r²SCAN gives SrAgScSe₃ (strontium silver scandium selenide) (space group P2₁/m, No. 11) a distance to the next valence band of 0.27 eV.

r2SCAN+U gives Mg14CoVO16 (space group P4/mmm) (at 300 K) a lattice thermal conductivity of 31 W/(m K), an isotopically pure lattice thermal conductivity of 33 W/(m K), a lattice thermal conductivity in 100 nm grains of 14 W/(m K), a lattice thermal diffusivity of 9.5 mm²/s, an isochoric heat capacity of 3.30 MJ/(m³ K) and a heat capacity weighted anharmonic linewidth percent of frequency of 0.76.

r²SCAN predicts that Eu2Co2I (space group P63/mmc) has a density of 7.15 g/cm³, an energy above competing phases of -17 meV/atom, a cohesive energy of 3.60 eV/atom and a states at Fermi level of 0.63 per eV per atom.

r²SCAN predicts that a dilute O solute on C's site in Nb3GaC (space group Cmcm) has a heat of solution at saturation of 0.60 eV and a change of volume of -1.7 Å³ per solute atom.